Simulation summary

SrGa5Si in P4/mmm; DFT-r2SCAN; cell volume V (7 atoms): 158.3 Å³
Ba1 O6 Pb1 Zr2 in #123; DFT (LDA); cell volume V: 139.6 Å³; number of atoms in the cell: 10
YF3 in P63/m; DFT-r2SCAN; cell volume V: 106.7 Å³; number of atoms in the cell: 8; volume per atom: 13.34 Å³
Fe1 Ti4 in #87; r²SCAN+rVV10; cell volume V (10 atoms): 152.0 Å³
B1 Zr1 in #63; r²SCAN-L; cell volume V (8 atoms): 108.2 Å³
Bi6 Co1 O12 in #2; DFT-r2SCAN; cell volume V (38 atoms): 565.8 Å³
Al8 Cd2 Gd1 Ir2 in #63; PBE+U; cell volume V (52 atoms): 894.9 Å³
wurtzite InN; CHGNet 0.3.0 (machine-learned potential); cell volume V: 64.37 Å³; number of formula units Z: 2
Hf1 Se2 Sn1 Te2 in #156; rev-vdW-DF2; cell volume V: 340.5 Å³; number of formula units Z: 2; volume per atom: 28.38 Å³
NiAs-type BaO; DFT-r2SCAN; cell volume V: 82.16 Å³; number of formula units Z: 2; volume per atom: 20.54 Å³
UAl in Pmma; DFT-r2SCAN; cell volume V (4 atoms): 73.68 Å³
YTiGe in P4/nmm; DFT-PBEsol; cell volume V (6 atoms): 122.0 Å³; volume per atom: 20.34 Å³
As1 Ba1 Mg1 P1 Sr1 in #36; DFT-r2SCAN; cell volume V (20 atoms): 594.4 Å³; volume per atom: 29.72 Å³
Ba1 Ir5 P2 Re1 in #123; DFT-r2SCAN; cell volume V (9 atoms): 156.1 Å³
Be1 Cd3 S4 in #121; DFT-r2SCAN; cell volume V: 353.3 Å³; number of formula units Z: 2
C2 O2 Ti3 Zn1 in #164; DFT-r2SCAN; cell volume V: 89.76 Å³; number of atoms in the cell: 8; volume per atom: 11.22 Å³